DFT results

Ra2LuAmO6 [Fm-3m] | DFT (r2SCAN) | electron density of states mass 14 m_e | effective density of conduction states at 300 K 1.4e+21 per cm³ | distance to the next conduction band of its spin 0.01 eV | hole mass 5.1 m_e | hole density of states mass 7.6 m_e | effective density of valence states at 300 K 5.3e+20 per cm³
AgNbO3 [Pbcm] | DFT (r2SCAN) | electron density of states mass 2.0 m_e | effective density of conduction states at 300 K 7.1e+19 per cm³ | distance to the next conduction band 0.00 eV | hole mass 7.0 m_e | hole density of states mass 9.9 m_e | effective density of valence states at 300 K 7.8e+20 per cm³
Li3Nd3W2O12 [Ia-3d] | DFT (r2SCAN) | electron density of states mass 1.5 m_e | effective density of conduction states at 300 K 4.5e+19 per cm³ | distance to the next conduction band 0.25 eV | hole mass 6.9 m_e | hole density of states mass 15 m_e | effective density of valence states at 300 K 1.5e+21 per cm³
C12H8N6O2S2 [P-1] | r2SCAN+rVV10 | electron density of states mass 8.6 m_e | effective density of conduction states at 300 K 6.3e+20 per cm³ | distance to the next conduction band 0.13 eV | hole mass 20 m_e | hole density of states mass 13 m_e | effective density of valence states at 300 K 1.1e+21 per cm³
Mg6CdZnO8 [P4/mmm] | DFT (r2SCAN) | electron density of states mass 0.34 m_e | effective density of conduction states at 300 K 5e+18 per cm³ | distance to the next conduction band 3.02 eV | hole mass 0.65 m_e | hole density of states mass 1.7 m_e | effective density of valence states at 300 K 5.4e+19 per cm³
C7H6AgF3N2O2 [P-1] | r2SCAN+rVV10 | electron density of states mass 5.7 m_e | effective density of conduction states at 300 K 3.4e+20 per cm³ | distance to the next conduction band 0.12 eV | hole mass 4.5 m_e | hole density of states mass 4.3 m_e | effective density of valence states at 300 K 2.2e+20 per cm³
nickel orthotellurate [R-3] | r2SCAN+U | electron density of states mass 0.37 m_e | effective density of conduction states at 300 K 5.6e+18 per cm³ | distance to the next conduction band of its spin 0.87 eV | hole mass 9.0 m_e | hole density of states mass 14 m_e | effective density of valence states at 300 K 1.3e+21 per cm³
Nd3ReO7 [Cmcm] | DFT (r2SCAN) | electron density of states mass 5.6 m_e | effective density of conduction states at 300 K 3.3e+20 per cm³ | distance to the next conduction band of its spin 0.64 eV | hole mass 3.5 m_e | hole density of states mass 5.2 m_e | effective density of valence states at 300 K 3e+20 per cm³
CsNb2PS10 [Pc] | r2SCAN+rVV10 | electron density of states mass 6.1 m_e | effective density of conduction states at 300 K 3.7e+20 per cm³ | distance to the next conduction band 0.00 eV | hole mass 2.8 m_e | hole density of states mass 6.1 m_e | effective density of valence states at 300 K 3.8e+20 per cm³
Na7In3Se8 [P-1] | r2SCAN+rVV10 | electron density of states mass 0.22 m_e | effective density of conduction states at 300 K 2.5e+18 per cm³ | distance to the next conduction band 0.68 eV | hole mass 1.0 m_e | hole density of states mass 1.2 m_e | effective density of valence states at 300 K 3.5e+19 per cm³
C11H12O5 [Cc] | r2SCAN+rVV10 | electron density of states mass 7.4 m_e | effective density of conduction states at 300 K 5e+20 per cm³ | distance to the next conduction band 0.00 eV | hole mass 13 m_e | hole density of states mass 12 m_e | effective density of valence states at 300 K 1.1e+21 per cm³
(H3O)CdCl3 [Pnma] | r2SCAN+rVV10 | electron density of states mass 0.45 m_e | effective density of conduction states at 300 K 7.5e+18 per cm³ | distance to the next conduction band 0.43 eV | hole mass 2.7 m_e | hole density of states mass 6.4 m_e | effective density of valence states at 300 K 4.1e+20 per cm³
Li2PbTeO6 [Pnn2] | DFT (r2SCAN) | electron density of states mass 0.45 m_e | effective density of conduction states at 300 K 7.7e+18 per cm³ | distance to the next conduction band 1.41 eV | hole mass 3.9 m_e | hole density of states mass 6.6 m_e | effective density of valence states at 300 K 4.2e+20 per cm³
Tl2AgIn3F12 [R-3m] | DFT (r2SCAN) | electron density of states mass 6.4 m_e | effective density of conduction states at 300 K 4e+20 per cm³ | distance to the next conduction band 1.14 eV | hole mass 27 m_e | hole density of states mass 19 m_e | effective density of valence states at 300 K 2e+21 per cm³
Ac4O4Se3 [Amm2] | DFT (r2SCAN) | electron density of states mass 0.70 m_e | effective density of conduction states at 300 K 1.5e+19 per cm³ | distance to the next conduction band 1.48 eV | hole mass 0.56 m_e | hole density of states mass 3.8 m_e | effective density of valence states at 300 K 1.8e+20 per cm³
Ca2P2Se6 [R-3] | r2SCAN+rVV10 | electron density of states mass 3.8 m_e | effective density of conduction states at 300 K 1.8e+20 per cm³ | distance to the next conduction band 0.47 eV | hole mass 3.1 m_e | hole density of states mass 8.9 m_e | effective density of valence states at 300 K 6.7e+20 per cm³